First-principles data

cementite-type Fe3B (011) / RPBE / adsorption energy of whole N2 in RPBE: -0.50 eV